Task: estimate the HSE06 hybrid DFT result for Mg substituting for Dy (Mg_Dy) in RbDyS₂ (space group R-3m) (remark: 4f levels left out).
Answer: transition level ε(+/-) measured from the VBM 0.63 eV and transition level ε(+/-) measured down from the CBM 2.57 eV

Q: What does r2SCAN+rVV10 give for LaCuSb₂ (space group P4/nmm)?
A: The density is 7.49 g/cm3.

Task: estimate the HSE06 hybrid DFT result for N on Se's site in Ag2SnSe3 (space group Imm2) (site 2b at 0 0.5 0.27).
Answer: transition level ε(0/-) measured from the VBM 0.08 eV and transition level ε(0/-) measured down from the CBM 0.03 eV

Task: estimate the r2SCAN meta-GGA result for HgCd3Te4 (space group P-4m2).
Answer: large-polaron binding energy for holes 12 meV and binding energy Eb of the Frohlich electron polaron 4 meV

Task: estimate the r2SCAN meta-GGA result for anti-CdI2-type dititanium monoxide (absolute temperature 300 K).
Answer: 50% thermal conductivity accumulation frequency 159 cm⁻¹ and 90% thermal conductivity accumulation frequency 293 cm⁻¹

Q: What does r2SCAN+rVV10 give for SnTe3 (space group Cmcm)?
A: The density of states at the Fermi level is 0.59 per eV per atom.

Task: estimate the HSE06 hybrid DFT result for Er substituting for K (Er_K) in potassium orthostannate (space group P-1) (Wyckoff position 2i (0.27, 0.01, 0.94)) (remark: further charges may be stable; 4f levels left out).
Answer: transition level ε(2+/+) measured from the VBM 3.39 eV, transition level ε(2+/+) measured down from the CBM 0.61 eV, transition level ε(+/0) measured from the VBM 3.50 eV and transition level ε(+/0) measured down from the CBM 0.51 eV

Q: What does r2SCAN meta-GGA give for Sc₂MgMnC (space group P4/mmm)?
A: The average volume per atom is 17.0 A^3/atom.

Q: What does DFT (PBEsol) give for Cr3Hf4 (space group I4/mmm)?
A: The DOS within ~0.2 eV of EF is 1.322 states/eV per atom, the spin polarization P close to the Fermi level is -9.15 % and the largest on-site spin moment is 1.226 μB.

Q: What does r2SCAN+rVV10 give for CaBi₂O₆ (space group P-31m)?
A: The largest longitudinal-mode acousto-optic figure of merit is 8.10 10⁻¹⁵ s³/kg, the Brillouin figure (n⁷p²/ρv)_max is 191 10⁻⁹ m² s/kg, the pressure derivative of the average refractive index (dn/dP) is 2.10 10⁻³ per GPa and the highest photoelastic stress coefficient is 5.79 per TPa.

Task: estimate the r2SCAN meta-GGA result for cementite-type Pd₃Si.
Answer: G-modulus 48.1 GPa, modulus of elasticity in tension 132 GPa, Poisson ratio 0.37, density 9.94 g/cm3, incompressibility K 174 GPa and universal anisotropy 0.90
As measured, it has a density of 10.12 g/cm³ (Fe3C type).

Q: What does PBEsol+DMFT give for VCu₇Ge₂ (space group I4/mmm)?
A: The largest lasting magnetic moment of any d shell in the paramagnetic regime is 2.869 μB and the largest instantaneous d-shell magnetic moment is 3.180 μB.

Task: estimate the r2SCAN shifted to the HSE06 gap result for GdAgS₂ (space group P4₁2₁2).
Answer: direct absorption edge (α = 1 μm⁻¹) 2.83 eV, theoretical energy difference ΔE (absorption onset minus band gap) 0.11 eV, direct absorption edge (α = 10 μm⁻¹) 3.28 eV, α_dir(589 nm) 0.00 per μm and ideal solar cell efficiency η (thickness L = 0.5 μm, direct absorption) 6.5 %

Task: estimate the r2SCAN+U+rVV10 result for CsKCuCl₄ (space group P2₁/m).
Answer: formation enthalpy -1.62 eV/atom

Q: What does DFT (PBEsol) give for the (100) surface of NdIrSi3 (space group I4mm) (8.4 Å film)?
A: The vacuum work function is 4.15 eV.

Task: estimate the r2SCAN meta-GGA result for NbCo₃Ga₂ (space group P4/mmm).
Answer: d ln M/d ln V 3.19 and incompressibility K 156 GPa

Task: estimate the r2SCAN+rVV10 shifted to the HSE06 gap result for ZnF₆ (space group P-1).
Answer: theoretical energy difference ΔE (absorption onset minus band gap) 0.09 eV, direct absorption edge (α = 10 μm⁻¹) 4.32 eV, α_dir(589 nm) 0.00 per μm and ideal solar cell efficiency η (thickness L = 0.5 μm, direct absorption) 0.3 %

Task: estimate the r2SCAN meta-GGA result for Ti₄O₅ (space group I4/m) (ε = +3% along [001], all other strain components zero).
Answer: nearest-neighbor distance averaged over all atoms 2.038 Å, minimum distance from O to its nearest neighbors 2.008 Å and longest O–neighbour distance in the first coordination sphere 2.143 Å

Task: estimate the r2SCAN+SOC result for Sc2Fe3Ga4 (space group Fmmm).
Answer: orbital moment of Sc for c-axis magnetisation -0.005 μB

Task: estimate the GW (G₀W₀@HSE06) result for carbon dioxide (space group Pbcn) (at 1.5 GPa).
Answer: theoretical smallest valence-to-conduction band gap at the same k-point 10.90 eV

Task: estimate the r2SCAN+rVV10 result for a NiSb₂(110)/Ta(110) junction.
Answer: work per unit area to separate the interface into two free surfaces 3.39 J/m², closest atomic contact across the interface 2.60 Å and contact potential difference (CPD) -0.215 eV

Task: estimate the r2SCAN with HSE06 band edges result for an interstitial H atom (Hᵢ) in Ca₄(CN₂)N₂ (space group Pnma).
Answer: transition level ε(+/-) measured from the VBM 1.86 eV and transition level ε(+/-) measured down from the CBM 0.93 eV

Task: estimate the r2SCAN meta-GGA result for Y₈P₄Se₃ (space group C2/m).
Answer: optical absorption per unit volume of a small spherical particle in water between 400 and 700 nm 17 μm²/μm³ and optical absorption per unit volume of a small spherical particle in water between 700 and 1350 nm 16 μm²/μm³

Task: estimate the DFT (PBEsol) result for NbNi₅ (space group Cmmm).
Answer: Debye characteristic temperature from elastic data 477.4 K